When 2H-MoSe<sub>2</sub> is calculated with QSGW with the vertex, the band gap by QSGW with the vertex is 1.34 eV and the least direct gap by QSGW with the vertex is 1.70 eV. When MoSe2 (P63/mmc) is measured, the band gap is 1.1 eV (2H, indirect) and the smallest direct gap is 1.6 eV (2H).
We ran QSGW with the vertex on monoclinic SrCdB<sub>8</sub>O<sub>14</sub> (space group Pm, monoclinic) and found that its band gap by QSGW with the vertex is 7.55 eV and its least direct gap by QSGW with the vertex is 7.97 eV.